First-principles data

## C8H32N4O16P4 in I-4
SevenNet-l3i5+D3(BJ) (machine-learned potential) results
unit-cell volume (Z = 2): 1134 Å³

## BaCrCl4 in I41md
DFT (PBE) results
unit cell volume: 775.2 Å³
number of atoms in the cell: 24

## C9H3F2NO2S in C2/c
r2SCAN+D4 results
unit cell volume: 1673 Å³
number of atoms in the cell: 144

## Y$_2$SbTe in R$\bar{3}$m
optB88-vdW results
unit cell volume (hexagonal axes): 354.8 Å³
number of atoms in the cell: 12